DFT results

Ba2AgZn5 (Cmcm); r2SCAN; 5d-projected local density of states at the Fermi level per eV per barium atom: 0.98; 4d-projected local density of states at the Fermi level per eV per silver atom: 0.023; 3d-projected local density of states at the Fermi level per eV per zinc atom: 0.005
CrMnLa₂O₆ (P1̄, No. 2); r²SCAN+U; energy above the convex hull: 20 meV atom⁻¹; theoretical density: 6.64 g/cm³
Np₂CsO₇ (Pm, No. 6); r²SCAN+U; largest local spin moment inside an integration sphere: 0.89 μB
(110) WTa₃ surface (Cmcm, No. 63), outermost layer 2 Ta, subsurface TaW; r2SCAN; mean tensile surface stress (τ_11 + τ_22)/2: 3.2 N/m
TaKF₆ (Fm3̄m, No. 225); HSE06+BSE; exciton binding energy (lowest direct state): 4.858 eV; lowest bright exciton energy: 4.546 eV; BSE refractive index at 589 nm: 1.396
RuZrI₆ (P31m, No. 157), at 600 K; r²SCAN+rVV10; cubic force at classical thermal amplitudes (% of harmonic): 28; % of heat-carrying phonon scattering from 4ph processes: 29; tunnelling contribution as a percentage of thermal conductivity: 10
ordered AgIn₀.₅Ga₀.₅Se₂ (I4̄, No. 82), Mg-for-Ga substitution, in the growth that favours it most; r²SCAN+rVV10 with HSE06 band edges; formation energy with the Fermi level at midgap: 0.49 eV
(110) BiAu₂Er₅ surface (I4/mcm, No. 140), outermost layer a half-occupied layer of Er, subsurface Er₂Bi₂ and, on the other side, outermost layer a half-occupied layer of Er, subsurface Au; r2SCAN; average surface formation energy: 1.21 J/m^2; mean surface stress (f_xx + f_yy)/2 (tension positive): 0.9 N/m